| Crystal | Space group | Theory | Result |
|---|---|---|---|
| 1T-PdTe2 | - | LDA | unit cell volume (Z = 1) 70.46 Å³ |
| tetragonal Co1 Fe2 Ni1 P4 Pd4 | I-42m | r²SCAN | unit cell volume 300.7 Å³; number of atoms in the cell 24 |
| tetragonal Ba2 Bi1 O5 Sc1 | I4mm | r²SCAN+rVV10 | unit cell volume (Z = 2) 297.0 Å³ |
| rhombohedral As3 Mg4 Na1 | R-3m | r²SCAN | unit cell volume (hexagonal axes, Z = 3) 553.3 Å³ |
| trigonal As1 B4 Ga2 N5 | P3m1 | PBE+D3(BJ) | unit cell volume (12 atoms) 129.1 Å³; volume per atom 10.76 Å³ |
| LaTiAl2O6 | P-3m1 | SevenNet-0 (machine-learned potential) | unit cell volume (Z = 1) 115.6 Å³ |
| monoclinic Ge2 O7 Tl1 Y1 | C2 | HSE06 | unit cell volume (Z = 2) 306.5 Å³ |
| orthorhombic Ge3 O8 Sn1 | Immm | PBEsol | unit cell volume 243.0 Å³; number of formula units Z 2; volume per atom 10.12 Å³ |
| VNbCN | P3m1 | PET-OMAD-S (machine-learned potential) | unit cell volume 39.37 Å³; number of atoms in the cell 4; volume per atom 9.842 Å³ |
| trigonal Bi2 Sr1 Zn2 | P-3m1 | HSE06 | unit cell volume (Z = 1) 147.4 Å³; volume per atom 29.49 Å³ |
| cubic Rb2AgSbCl6 | - | PET-MAD-S 1.6 (machine-learned potential) | unit cell volume (Z = 4) 1200 Å³; volume per atom 29.99 Å³ |
| monoclinic Ge1 Ni1 Pt1 Si1 | P2_1/m | PBE | unit cell volume (8 atoms) 117.1 Å³ |